DFT results

## orthorhombic InGa3P2As2 (No. 38)
PET-OMat-S (machine-learned potential) results
volume of the unit cell (16 atoms): 379.4 Å³
volume per atom: 23.71 Å³

## trigonal KCaPrCl6 (No. 163)
r2SCAN+rVV10 results
volume of the unit cell (Z = 2): 570.4 Å³

## hexagonal AuAg2Bi (No. 187)
DFT-r2SCAN results
volume of the unit cell (4 atoms): 85.56 Å³

## tetragonal CeSiO4 (No. 141)
DFT-HSE06 results
volume of the unit cell: 300.1 Å³
number of formula units Z: 4
volume per atom: 12.50 Å³

## TlBO3 (P6322)
r2SCAN+rVV10 results
volume of the unit cell (10 atoms): 115.6 Å³

## K2CeBiS4 (P2/m)
r2SCAN+rVV10 results
volume of the unit cell (Z = 1): 219.0 Å³

## cubic Y2GaAg (No. 225)
PET-OMAD-S (machine-learned potential) results
volume of the unit cell: 361.0 Å³
number of atoms in the cell: 16
volume per atom: 22.56 Å³

## CdBe7S5Se3 (P3m1)
r2SCAN0+SOC results
volume of the unit cell: 264.0 Å³
number of formula units Z: 1

## orthorhombic AuScF4 (No. 65)
r2SCAN+D3(BJ)-ATM results
volume of the unit cell (12 atoms): 194.5 Å³
volume per atom: 16.21 Å³

## cubic Mg2Si
r2SCAN+rVV10 results
volume of the unit cell (12 atoms): 253.4 Å³

## KSr2BiTi4O12 (P4mm)
DFT-r2SCAN results
volume of the unit cell: 246.0 Å³
number of formula units Z: 1

## trigonal SiGe8C7 (No. 156)
rev-vdW-DF2 results
volume of the unit cell (Z = 1): 222.4 Å³

## Cd8S4Se3Te (P3m1)
MACE-MPA-0 (machine-learned potential) results
volume of the unit cell (16 atoms): 463.4 Å³

## trigonal HgAs2O6 (No. 162)
DFT-r2SCAN results
volume of the unit cell: 103.5 Å³
number of formula units Z: 1

## tetragonal CoAl2 (No. 139)
DFT-r2SCAN results
volume of the unit cell: 76.80 Å³
number of formula units Z: 2

## monoclinic Fe5W3B8 (No. 5)
MACE-MPA-0 (machine-learned potential) results
volume of the unit cell: 288.2 Å³
number of formula units Z: 2